[BEEF-vdW] LaYSi2O7 (space group C2, no. 5): unit cell volume = 310.9 Å³, number of atoms in the cell = 22
[DFT (r2SCAN)] TiW3C4 (space group R3m): cell volume (hexagonal axes, 24 atoms) = 248.4 Å³
[DFT (r2SCAN)] Bi15ScZr16O56 (space group R-3m, no. 166): cell volume V (hexagonal axes) = 3744 Å³, number of atoms in the cell = 264
[DFT-PBEsol] SC16 GaAs: unit cell volume = 332.7 Å³, number of atoms in the cell = 16
[PET-OMat-S (machine-learned potential)] Hg5Zn2Te7 (space group R-3m): cell volume (hexagonal axes) = 1167 Å³, number of atoms in the cell = 42, volume per atom = 27.79 Å³
[DFT (r2SCAN)] Sc6GaBi2 (space group P-62m, no. 189): conventional cell volume = 213.8 Å³, number of atoms in the cell = 9, volume per atom = 23.75 Å³
[N12] MgTaIr2 (space group Fm-3m, no. 225): unit cell volume = 244.1 Å³, number of formula units Z = 4
[DFT (r2SCAN)] RbSrBr3 (space group Pnma, no. 62): cell volume V = 775.6 Å³, number of formula units Z = 4